We ran DFT-r2SCAN on Ba5La (Cm) and found that its bulk resistivity times mean free path along the axis where the product is largest is 122 ×10⁻¹⁶ Ω m² and its spin polarization of the current is 2 %.
We ran r²SCAN+rVV10 on Sr2ZrTe4 (Pbam) and found that its pressure derivative of the band gap is -72.0 meV/GPa, its calculated volumetric deformation potential of the energy gap is 2.72 eV, its calculated logarithmic volume derivative of the minimum direct bandgap is 2.72 eV and its B is 37.7 GPa.
When rhombohedral CdNiF6 (R-3, #148) (+2% [0001] uniaxial strain) is calculated with DFT-r2SCAN (remark: doubtful), the directional harmonic mean hole mass ⟨1/mh*⟩⁻¹ is 4.069 m_0.
When rhombohedral Ge3Si6C (R3m, #160) is calculated with DFT-HSE06, the average DOS within approximately ±0.2 eV of the Fermi level is 0.031 states/eV per atom.
We ran DFT-r2SCAN on T2-phase Ta5GeB2 and found that its elongation ratio of the Wulff shape is 1, its equilibrium morphology flatness is 1.1, its largest {hkl} Wulff area fraction is 33.4 %, its area-weighted mean surface energy from the Wulff construction is 3.00 J/m^2, its formation energy of a 5 nm nanoparticle is -0.332 eV atom⁻¹ and its sphericity Ψ of the equilibrium particle shape is 0.98.
We ran r²SCAN+rVV10 with HSE06 band edges on a N_{S} center in triclinic Rb2Sb2Se3S (P1, #1) (under the most favorable growth conditions for the defect) and found that its E_f(q = -1, EF = E_VBM) is 3.72 eV.
When the (110) surface of HfRh (Pm-3m) (ending in HfRh over HfRh) is calculated with DFT-r2SCAN, the out-of-plane displacement of outer hafnium atoms (positive away from the slab centre) is 0.03 angstrom and the out-of-plane displacement of outer rhodium atoms (positive away from the slab centre) is -0.23 angstrom.
We ran DFT-r2SCAN on orthorhombic Pt3ZnO7 (Pmn2_1, #31) and found that its magnetic moment per atom is 0.00 μB/atom.
When Cd2Ge2PAs3 (C2) is calculated with DFT-r2SCAN, the polycrystalline transverse sound velocity is 2.490 km/s and the Debye temperature from elastic constants is 284.4 K.
We ran DFT-r2SCAN on orthorhombic ordered Zr0.5Ti0.5 (Pmma, #51) and found that its mean Bader atomic volume of zirconium is 21.9 Å³ and its mean Bader atomic volume of titanium is 18.8 Å³.
When orthorhombic ZrLi2K2Te4 (C222, #21) is calculated with rSCAN (remark: doubtful: it includes the strain energy of another functional's geometry), the formation enthalpy is -1.18 eV atom⁻¹.
When orthorhombic GaZn2O2N (Cmc2_1, #36) (absolute temperature 600 K) is calculated with DFT-r2SCAN, the third- to second-order force ratio F3/F2 in percent at classical thermal displacements is 26, the four-phonon percentage of the total scattering rate of heat-carrying phonons is 15 and the Wigner coherence term as a percentage of total κL is 3.
We ran DFT-r2SCAN on hexagonal Re3Ba5O15Cl (P6_3cm, #185) and found that its distance to the convex hull is 0.0 meV/atom, its atomisation energy per atom is 5.79 eV atom⁻¹, its ρ is 6.21 g/cc and its formation enthalpy with spin-orbit coupling is -2.581 eV atom⁻¹.
When tetragonal NiBiLiF6 (P4_2nm, #102) is calculated with r²SCAN+U, the mh* (ab plane) is 13 m_0 and the hole effective mass along c is 5.4 m_0.
When trigonal CrZnCsCl6 (P312, #149) is calculated with r²SCAN+U+rVV10, the calculated direct gap Eg^dir is 3.06 eV.
We ran r²SCAN+rVV10 on a-Ge14Sb5Te81 (remark: a learned potential made the glass; this method failed its lab check; its conductivities tend to be low) and found that its Allen–Feldman κ at 100 K is 0.126 W/m-K, its Allen–Feldman κ at 150 K is 0.130 W/m-K, its Allen–Feldman κ at 200 K is 0.132 W/m-K, its Allen–Feldman κ at 250 K is 0.132 W/m-K, its Allen–Feldman κ at 400 K is 0.133 W/m-K and its Allen–Feldman κ at 500 K is 0.133 W/m-K.
We ran DFT-r2SCAN on TiV2P (Cmcm) and found that its stiffness coefficient c11 is 308 GPa, its stiffness coefficient c12 is 110 GPa, its stiffness coefficient c13 is 129 GPa, its stiffness coefficient c22 is 333 GPa, its stiffness coefficient c23 is 107 GPa and its stiffness coefficient c33 is 354 GPa.
When orthorhombic Ac2O5C (Cmcm, #63) is calculated with DFT-r2SCAN, the electron mass parallel to the b-axis is 0.47 m_0, the me* along a is 0.51 m_0 and the electron effective mass along the c axis is 0.63 m_0.
We ran DFT-r2SCAN on orthorhombic Er2SrS4 (Pnma, #62) (absolute temperature 600 K) and found that its third- to second-order force ratio F3/F2 in percent at classical thermal displacements is 25, its four-phonon percentage of the total scattering rate of heat-carrying phonons is 12 and its Wigner coherence term as a percentage of total κL is 17.
When monoclinic Cd2HgTe3 (Cc, #9) is calculated with DFT-HSE06, the calculated direct gap Eg^dir is 1.01 eV.
When tetragonal Zn4HfMg3 (I4/mmm, #139) is calculated with DFT-r2SCAN, the ⟨q_Bader⟩(Mg) is 1.54 e, the ⟨q_Bader⟩(Hf) is 1.07 e and the ⟨q_Bader⟩(Zn) is -1.42 e.
When tetragonal GaNi9Co2 (P4/mmm, #123) is calculated with DFT-r2SCAN, the bulk resistivity times mean free path along the axis where the product is largest is 13.9 ×10⁻¹⁶ Ω m² and the spin polarization of the current is 50 %.
When orthorhombic VZrP (Pnma, #62) is calculated with DFT-r2SCAN (remark: without LO-TO splitting), the maximum zone-center phonon frequency (no LO-TO splitting) is 393 cm⁻¹.
We ran r²SCAN, by a search for non-collinear orders on trigonal Ti2Zr2Fe3Li2Na3O15 (P321, #150) and found that its total magnetic moment allowing for noncollinear order is 0.00 μB per formula unit.